Computed values

DFT-LDA gives ZrNi3Be2 in Cmmm a total spin moment of 0.00 μB/formula unit. GGA-PBE gives ErRuNiSi2 in I-4m2 (remark: another spin order may be lower) a total spin moment of 2.56 μB/formula unit. rMS-RPBEl predicts that Ni3PtFe in Cm (remark: another spin order may be lower) has a total spin moment of 5.26 μB/formula unit. r2SCAN meta-GGA gives Ga2VTi3 in Cmmm a total spin moment of 0.63 μB/formula unit. GGA-PBE predicts that Co5B2P in I4/mcm has a total spin moment of 2.13 μB/formula unit. PBE+D3(BJ) gives VMoS2Se2 in P-6m2 a total spin moment of 0.85 μB/formula unit. r2SCAN meta-GGA gives GdNi7O12 in Im-3 (remark: the magnetic order is undecided) a total spin moment of 0.00 μB/formula unit. r2SCAN meta-GGA predicts that CrTaTi in Cmcm has a total spin moment of 0.02 μB/formula unit. r2SCAN+D4 predicts that LuIr3Te2 in P-3m1 has a total spin moment of 0.00 μB/formula unit. r2SCAN meta-GGA gives Tl4CdPt3Cs2 in P6/mmm a total spin moment of 0.00 μB/formula unit. PBEsol+SOC predicts that Cu2MoCl6 in R-3 (remark: another spin order may be lower) has a total spin moment of 2.00 μB/formula unit. r2SCAN meta-GGA predicts that WSb6O12 in R-3 has a total spin moment of 0.00 μB/formula unit. r2SCAN meta-GGA gives ZnMgCaP2 in P3m1 a total spin moment of 0.00 μB/formula unit. HSE06 hybrid DFT predicts that InBaLiAs2 in P3m1 has a total spin moment of 0.00 μB/formula unit. r2SCAN meta-GGA gives half-Heusler BiMgLi in F-43m a total spin moment of 0.00 μB/formula unit. r2SCAN+U+rVV10 predicts that ScVCl6 in C2/c (remark: the magnetic order is undecided) has a total spin moment of 0.00 μB/formula unit. GGA-PBEsol predicts that Fe4MnSc in F-43m has a total spin moment of 9.46 μB/formula unit. r2SCAN meta-GGA gives LuIr2BeSi in I4mm a total spin moment of 0.00 μB/formula unit. DFT-LDA gives Pd4FeV in Cmmm (remark: doubtful) a total spin moment of 0.00 μB/formula unit. r2SCAN meta-GGA predicts that NiTh3Si2 in Pnma (remark: the magnetic order is undecided) has a total spin moment of 0.31 μB/formula unit. r2SCAN meta-GGA gives Pt7Ni5 in C2/m a total spin moment of 6.8 μB/formula unit. BEEF-vdW predicts that Ni5PtPd2 in Cmmm (remark: another spin order may be lower) has a total spin moment of 4.42 μB/formula unit. r2SCAN meta-GGA predicts that CaIrP in P213 has a total spin moment of 0.00 μB/formula unit. r2SCAN meta-GGA predicts that Ca2Li4RbSb3 in R-3m has a total spin moment of 0.00 μB/formula unit. r2SCAN meta-GGA gives KCs2OF in P-1 a total spin moment of 0.00 μB/formula unit. r2SCAN meta-GGA predicts that NiPdFeCo in P2/m (remark: doubtful: the cell isn't fully relaxed; another spin order may be lower) has a total spin moment of 6.13 μB/formula unit. r2SCAN meta-GGA gives Cu4BaO3 in I-4 a total spin moment of 0.00 μB/formula unit. r2SCAN+rVV10 predicts that sodium cyanamide in C2/m has a total spin moment of 0.00 μB/formula unit. r2SCAN meta-GGA predicts that EuNaBO3 in C2/m has a total spin moment of 7.00 μB/formula unit. r2SCAN meta-GGA predicts that Hg3AuCa4 in P4/mmm has a total spin moment of 0.00 μB/formula unit. r2SCAN+rVV10 gives TaTlCl6 in C2/c a total spin moment of 0.00 μB/formula unit. r2SCAN meta-GGA gives Al2TeO6 in P-31m a total spin moment of 0.00 μB/formula unit.